Q: What does r2SCAN+rVV10 give for SnSe (space group I4mm)?
A: The polar well depth upper bound is 0.4 meV/atom and the non-polar reference's energy above the crystal is 0.4 meV/atom.